Simulation summary

We ran r2SCAN meta-GGA on NaTlS₂O₇ (space group P1̄, triclinic) and found that its occupation n_2p per O atom is 4.8 and its band center ε_2p − E_VBM of occupied O states is -2.86 eV.